First-principles data

Within r2SCAN with HSE06 band edges, H_i in CaGeO3 wollastonite (in the growth that favours it most) is found to have a defect formation energy at the valence band maximum (q = +1) of -2.53 eV and a defect formation energy at the valence band maximum (q = -1) of 5.50 eV. O on Se's site in monoclinic As2Se3 [P21/c] (site 4e at 0.13 0.62 0.6, in the growth that favours it most) was studied in r2SCAN+rVV10 with HSE06 band edges, where its defect formation energy at the valence band maximum (q = 0) equals 0.37 eV and its defect formation energy at the valence band maximum (q = -2) equals 4.70 eV. Within r2SCAN with HSE06 band edges, Zn_i in alpha-ZnP2O6 [#15] (in the growth that favours it most) (remark: further charges may be stable) is found to have a defect formation energy at the valence band maximum (q = +2) of -5.51 eV and a defect formation energy at the valence band maximum (q = 0) of 4.78 eV. Within r2SCAN with HSE06 band edges, Se_Br in orthorhombic Br1 O4 Y3 [#63] (in the growth that favours it most) is found to have a defect formation energy at the valence band maximum (q = +1) of 0.28 eV, a defect formation energy at the valence band maximum (q = 0) of 1.14 eV and a defect formation energy at the valence band maximum (q = -1) of 3.12 eV. Sb_Sn in rhombohedral Cd1 F6 Sn1 [#148] (in the growth that favours it most) was studied in r2SCAN with HSE06 band edges, where its defect formation energy at the valence band maximum (q = +1) equals -4.40 eV and its defect formation energy at the valence band maximum (q = -1) equals 6.04 eV. Within r2SCAN+rVV10 with HSE06 band edges, Li_Sr in orthorhombic Au2 Se4 Sn1 Sr1 [#23] (in the growth that favours it most) is found to have a defect formation energy at the valence band maximum (q = 0) of 0.58 eV and a defect formation energy at the valence band maximum (q = -1) of 0.62 eV. Se_As in monoclinic ZnAs2 (site 4e at 0.07 0.74 0.89, in the growth that favours it most) was studied in r2SCAN with HSE06 band edges, where its defect formation energy at the valence band maximum (q = +1) equals 0.88 eV and its defect formation energy at the valence band maximum (q = -1) equals 2.33 eV. S_i in orthorhombic Hg2 Mg1 S3 [#36] (in the growth that favours it most) was studied in r2SCAN+rVV10 with HSE06 band edges (remark: further charges may be stable), where its defect formation energy at the valence band maximum (q = +4) equals -0.41 eV, its defect formation energy at the valence band maximum (q = +3) equals -0.36 eV, its defect formation energy at the valence band maximum (q = +2) equals -0.26 eV, its defect formation energy at the valence band maximum (q = +1) equals 0.48 eV, its defect formation energy at the valence band maximum (q = 0) equals 1.08 eV and its defect formation energy at the valence band maximum (q = -1) equals 3.62 eV. Al on Sn's site in BaAg2SnSe4 [I222] (in the growth that favours it most) was studied in r2SCAN+rVV10 with HSE06 band edges (remark: Its formation energy is below zero at every Fermi level, so either the crystal takes up this defect in bulk, or a competing phase that would limit it isn't listed), where its defect formation energy at the valence band maximum (q = 0) equals -0.16 eV and its defect formation energy at the valence band maximum (q = -1) equals -0.13 eV. Within r2SCAN with HSE06 band edges, N on O's site in Fr3Lu(PO4)2 [P-3m1] (site 6i at 0.19 0.81 0.64, in the growth that favours it most) is found to have a defect formation energy at the valence band maximum (q = 0) of 2.12 eV and a defect formation energy at the valence band maximum (q = -1) of 4.89 eV. Within r2SCAN with HSE06 band edges, Va_Ge in trigonal Ba1 Ge4 O9 [#150] (site 6g at 0.15 0.66 0.59, in the growth that favours it most) (remark: The perfect crystal gains by a distortion that a defect or a carrier set off in another calculation, so it is probably unstable at 0 K, and these numbers are for the undistorted form) is found to have a defect formation energy at the valence band maximum (q = +3) of 0.02 eV, a defect formation energy at the valence band maximum (q = +1) of 3.17 eV, a defect formation energy at the valence band maximum (q = 0) of 5.39 eV, a defect formation energy at the valence band maximum (q = -1) of 8.39 eV and a defect formation energy at the valence band maximum (q = -2) of 11.47 eV. Ga_i in cubic ordered Ga0.75Al0.25Sb [#215] (in the growth that favours it most) was studied in r2SCAN+rVV10 with HSE06 band edges (remark: further charges may be stable), where its defect formation energy at the valence band maximum (q = +2) equals 2.07 eV, its defect formation energy at the valence band maximum (q = +1) equals 1.50 eV and its defect formation energy at the valence band maximum (q = 0) equals 2.56 eV. Within r2SCAN with HSE06 band edges, interstitial Sr in SrAl2O4 [P63] (in the growth that favours it most) (remark: further charges may be stable) is found to have a defect formation energy at the valence band maximum (q = +2) of -6.84 eV. H_i in orthorhombic ordered MgSe0.8S0.2 [#71] (in the growth that favours it most) was studied in r2SCAN with HSE06 band edges, where its defect formation energy at the valence band maximum (q = +1) equals 0.59 eV and its defect formation energy at the valence band maximum (q = -1) equals 4.89 eV. O vacancy in Lu3ScO6 [R-3] (site 18f at 0.03 0.21 0.4, in the growth that favours it most) was studied in r2SCAN with HSE06 band edges, where its defect formation energy at the valence band maximum (q = -4) equals 24.72 eV. S_In in trigonal Bi2 In4 S9 [#165] (site 4d at 1/3 2/3 0.02, in the growth that favours it most) was studied in r2SCAN with HSE06 band edges (remark: further charges may be stable), where its defect formation energy at the valence band maximum (q = +1) equals 0.87 eV, its defect formation energy at the valence band maximum (q = 0) equals 1.74 eV and its defect formation energy at the valence band maximum (q = -1) equals 2.49 eV.